Simulation summary

- LiMgPdSb in F-43m, no. 216: r²SCAN+rVV10 volume of the unit cell 272.0 Å³, number of atoms in the cell 16
- Mn2NiAs in F-43m: PBEsol volume of the unit cell 186.2 Å³, number of atoms in the cell 16, volume per atom 11.64 Å³
- monoclinic NiO4W: r2SCAN volume of the unit cell 127.8 Å³, number of atoms in the cell 12, volume per atom 10.65 Å³
- LiNbO3-type MnO3Ti: PBEsol volume of the unit cell (hexagonal axes, Z = 6) 314.0 Å³
- α-Mg2V2O7 in P21/c: LDA volume of the unit cell 499.1 Å³, number of formula units Z 4, volume per atom 11.34 Å³
- AlO6Sn2Ta in R3, no. 146: HSE06 volume of the unit cell (hexagonal axes, Z = 3) 519.3 Å³
- Cl2F2Te in P-421m, no. 113: r²SCAN+D4 volume of the unit cell 227.6 Å³, number of formula units Z 2
- AgAuGa2La in P4/nmm, no. 129: PBEsol volume of the unit cell 204.1 Å³, number of formula units Z 2
- C2H8CdI2N4Te2 in P21/c, no. 14: SevenNet-l3i5+D3(BJ) (machine-learned potential) volume of the unit cell 1284 Å³, number of atoms in the cell 76, volume per atom 16.90 Å³
- Co2NiS2Sn2 in C2/m, no. 12: PBE volume of the unit cell 225.8 Å³, number of formula units Z 2, volume per atom 16.13 Å³
- tephroite (Mn2O4Si): revPBE volume of the unit cell 339.1 Å³, number of formula units Z 4
- InPd2Pt6 in Imm2, no. 44: PET-MAD-S 1.6 (machine-learned potential) volume of the unit cell (18 atoms) 281.0 Å³, volume per atom 15.61 Å³
- AsCrFeMn in F-43m, no. 216: r2SCAN volume of the unit cell (Z = 4) 203.5 Å³
- AgGa5Te8 in P-42m, no. 111: PBEsol volume of the unit cell (Z = 1) 421.7 Å³
- In3GaAsSb3 in Pm: PET-MAD-S 1.6 (machine-learned potential) volume of the unit cell 253.2 Å³, number of atoms in the cell 8
- Cr2H9N3 in R3m, no. 160: r²SCAN+rVV10 volume of the unit cell (hexagonal axes, Z = 3) 388.1 Å³, volume per atom 9.240 Å³